Simulation summary

Q: What does PET-OMat-S (machine-learned potential) give for Mn3FePt4 intermetallic in P4/mmm (remark: not the ground state)?
A: The cell volume (Z = 1) is 117.5 Å³.

Task: estimate the DFT-r2SCAN result for HgZnF3 in P-31m.
Answer: cell volume 182.4 Å³ and number of atoms in the cell 10

Q: What does MACE-MPA-0 (machine-learned potential) give for ordered SrCd0.5Hg0.5 in Fm-3m?
A: The cell volume is 533.2 Å³ and the number of atoms in the cell is 16.

Q: What does MACE-MPA-0+D3(BJ) (machine-learned potential) give for Cs2SnI6 (cesium tin iodide) in Fm-3m?
A: The cell volume is 1594 Å³ and the number of formula units Z is 4.

Q: What does DFT-r2SCAN give for NaCaP (sodium calcium phosphide) in P-62m?
A: The cell volume (9 atoms) is 203.0 Å³.

Q: What does EAM (force field) give for Zr3Fe in P4/mmm?
A: The cell volume is 76.78 Å³ and the number of atoms in the cell is 4.

Q: What does DFT-r2SCAN give for HfMo6S8 in P1?
A: The cell volume (15 atoms) is 275.9 Å³.

Task: estimate the r2SCAN+rVV10 result for Cu2PtNiAl4 intermetallic in Imma.
Answer: cell volume (Z = 4) 413.7 Å³

Q: What does MACE-MPA-0 (machine-learned potential) give for NbSe2 (niobium selenide) in I41/a (remark: doubtful)?
A: The cell volume is 2287 Å³ and the number of formula units Z is 32.

Q: What does DFT-r2SCAN give for Sc4SiS2 in Cmc21?
A: The cell volume is 542.1 Å³ and the number of atoms in the cell is 28.

Q: What does DFT-r2SCAN give for Ca2Pd4SiGeSb2 in Amm2?
A: The cell volume is 406.8 Å³ and the number of formula units Z is 2.

Q: What does PET-OMAD-S+D3(BJ) (machine-learned potential) give for ordered Ga0.75Al0.25N in P3m1?
A: The cell volume (8 atoms) is 87.72 Å³.

Task: estimate the DFT-PBE result for Li3Si2 (lithium silicide) in P4/mbm.
Answer: cell volume (Z = 2) 159.0 Å³ and volume per atom 15.90 Å³

Q: What does DFT-PBEsol give for Cd2ZnMgSTe3 in Pm?
A: The cell volume is 237.1 Å³, the number of formula units Z is 1 and the volume per atom is 29.64 Å³.

Q: What does DFT-PBEsol give for SrHfRu6Si4 (strontium hafnium ruthenium silicide) in P6/mmm?
A: The cell volume (12 atoms) is 188.6 Å³ and the volume per atom is 15.72 Å³.

Q: What does DFT (LDA) give for Fe6CoNi intermetallic in P4/mmm?
A: The cell volume is 84.71 Å³ and the number of atoms in the cell is 8.

Task: estimate the DFT-PBEsol result for Sc4Ge2O in I4/mmm.
Answer: cell volume 246.8 Å³, number of formula units Z 2 and volume per atom 17.63 Å³

Q: What does PET-OMat-S (machine-learned potential) give for CsCuCdSe2 (cesium copper cadmium selenide) in Cmme?
A: The cell volume (Z = 4) is 625.6 Å³.

Task: estimate the DFT-PBEsol result for PbSiO4 in C2221.
Answer: cell volume (Z = 4) 361.0 Å³

Task: estimate the DFT-r2SCAN result for Li2ReO3 (lithium rhenium oxide) in C2/m.
Answer: cell volume (24 atoms) 206.6 Å³ and volume per atom 8.610 Å³

Q: What does DFT-PBE give for MnRuPtGa intermetallic in F-43m?
A: The cell volume (Z = 4) is 227.5 Å³ and the volume per atom is 14.22 Å³.

Q: What does DFT-r2SCAN give for Ta3Ni2 intermetallic in I4/mmm?
A: The cell volume is 150.5 Å³ and the number of formula units Z is 2.

Q: What does DFT-PBEsol give for Ga5AlP4As2 in Cm?
A: The cell volume (24 atoms) is 503.5 Å³ and the volume per atom is 20.98 Å³.

Task: estimate the DFT-PBEsol result for Co6NiPd intermetallic in Pm.
Answer: cell volume 88.00 Å³ and number of atoms in the cell 8